Ca3GeSiSr in Cm; MACE-MPA-0+D3(BJ) (machine-learned potential); Voigt–Reuss–Hill shear modulus: 22.53 GPa; VRH Young's modulus: 56.57 GPa; maximum zone-centre phonon frequency ω_max of the modelled cell: 262.0 cm⁻¹; energy relative to the ordered Pm structure: 0.397 meV atom⁻¹; isotropic Poisson ratio (VRH): 0.256; longitudinal acoustic velocity (polycrystalline average): 4.716 km/s
AuBaO2 in Cmmm; SevenNet-0 (machine-learned potential); Voigt–Reuss–Hill shear modulus: 22.30 GPa; VRH Young's modulus: 60.41 GPa; isotropic Poisson ratio (VRH): 0.354; longitudinal acoustic velocity (polycrystalline average): 3.483 km/s; transverse sound velocity v_t of the polycrystalline aggregate: 1.655 km/s; elastic-constant Debye temperature T_D: 208.9 K
GaN4PZn2 in Pmn21; PET-OMAD-S+D3(BJ) (machine-learned potential); Voigt–Reuss–Hill shear modulus: 98.89 GPa; VRH Young's modulus: 253.7 GPa; maximum zone-centre phonon frequency ω_max of the modelled cell: 919.5 cm⁻¹; isotropic Poisson ratio (VRH): 0.283; longitudinal acoustic velocity (polycrystalline average): 7.545 km/s; transverse sound velocity v_t of the polycrystalline aggregate: 4.151 km/s
Au2Ba3OSr in Immm; MACE-MPA-0 (machine-learned potential); Voigt–Reuss–Hill shear modulus: 16.41 GPa; VRH Young's modulus: 42.08 GPa; maximum zone-centre phonon frequency ω_max of the modelled cell: 215.5 cm⁻¹; isotropic Poisson ratio (VRH): 0.282; longitudinal acoustic velocity (polycrystalline average): 2.889 km/s; transverse sound velocity v_t of the polycrystalline aggregate: 1.592 km/s
GaPt2SiZn4 in P-6m2; PET-OMAD-S (machine-learned potential); Voigt–Reuss–Hill shear modulus: 42.24 GPa; VRH Young's modulus: 114.5 GPa; C11: 219.3 GPa; C12: 138.1 GPa; C13: 64.94 GPa; C33: 221.4 GPa
H4PdRb2 in I4/mmm; AM05; Voigt–Reuss–Hill shear modulus: 6.32 GPa; VRH Young's modulus: 16.24 GPa; C11: 19.71 GPa; C12: 8.32 GPa; C13: 7.84 GPa; C33: 27.06 GPa
Cd2Zn2S3Se in Pmm2; PET-OMat-S (machine-learned potential); Voigt–Reuss–Hill shear modulus: 23.36 GPa; VRH Young's modulus: 61.65 GPa; isotropic Poisson ratio (VRH): 0.320; longitudinal acoustic velocity (polycrystalline average): 4.370 km/s; transverse sound velocity v_t of the polycrystalline aggregate: 2.251 km/s; elastic-constant Debye temperature T_D: 260.5 K
As3CuGe2 in Cc; PBEsol; Voigt–Reuss–Hill shear modulus: 35.94 GPa; VRH Young's modulus: 92.39 GPa; isotropic Poisson ratio (VRH): 0.285; longitudinal acoustic velocity (polycrystalline average): 4.666 km/s; transverse sound velocity v_t of the polycrystalline aggregate: 2.557 km/s; elastic-constant Debye temperature T_D: 303.7 K
Mg6S5Se in P-62m; PET-OMAD-S (machine-learned potential); Voigt–Reuss–Hill shear modulus: 40.83 GPa; VRH Young's modulus: 103.3 GPa; maximum zone-centre phonon frequency ω_max of the modelled cell: 392.5 cm⁻¹; energy relative to the composition-weighted average of MgSe and MgS in their P63/mmc forms: 6.402 meV atom⁻¹; isotropic Poisson ratio (VRH): 0.265; longitudinal acoustic velocity (polycrystalline average): 6.560 km/s
Hg3Mg3Se4Te2 in P3m1; PET-OMAD-S+D3(BJ) (machine-learned potential); Voigt–Reuss–Hill shear modulus: 10.85 GPa; VRH Young's modulus: 30.22 GPa; C11: 67.08 GPa; C12: 41.18 GPa; C13: 35.02 GPa; C33: 68.77 GPa
CrFe2Ni9 in P4/mmm; PBEsol; Voigt–Reuss–Hill shear modulus: 113.3 GPa; VRH Young's modulus: 291.5 GPa; C11: 322.8 GPa; C12: 179.4 GPa; C13: 179.0 GPa; C33: 324.4 GPa
Co3Fe4Pt2 in Imm2; EAM (force field); Voigt–Reuss–Hill shear modulus: 43.28 GPa; VRH Young's modulus: 119.9 GPa; isotropic Poisson ratio (VRH): 0.385; longitudinal acoustic velocity (polycrystalline average): 4.316 km/s; transverse sound velocity v_t of the polycrystalline aggregate: 1.867 km/s; elastic-constant Debye temperature T_D: 276.3 K
AlCu2Ga2NiSc2Zr in Amm2; r2SCAN (remark: doubtful); Voigt–Reuss–Hill shear modulus: 51.73 GPa; VRH Young's modulus: 135.6 GPa; isotropic Poisson ratio (VRH): 0.311; longitudinal acoustic velocity (polycrystalline average): 5.544 km/s; transverse sound velocity v_t of the polycrystalline aggregate: 2.905 km/s; elastic-constant Debye temperature T_D: 383.5 K
TaRuFeTl in F-43m; HSE06; Voigt–Reuss–Hill shear modulus: 113.4 GPa; VRH Young's modulus: 291.3 GPa; C11: 348.1 GPa; C12: 163.4 GPa; C44: 130.1 GPa; isotropic Poisson ratio (VRH): 0.284
Co4FeZr in F-43m; PET-OMat-S (machine-learned potential); Voigt–Reuss–Hill shear modulus: 47.97 GPa; VRH Young's modulus: 130.4 GPa; C11: 208.3 GPa; C12: 127.0 GPa; C44: 53.57 GPa; isotropic Poisson ratio (VRH): 0.359
CGePbSi8Sn in P1; SevenNet-l3i5 (machine-learned potential); Voigt–Reuss–Hill shear modulus: 25.68 GPa; VRH Young's modulus: 68.53 GPa; maximum zone-centre phonon frequency ω_max of the modelled cell: 702.5 cm⁻¹; energy relative to the composition-weighted average of SnPbGe2Si8 and SnPbC2Si8 in their P1 forms: 46.05 meV atom⁻¹; isotropic Poisson ratio (VRH): 0.334; longitudinal acoustic velocity (polycrystalline average): 4.979 km/s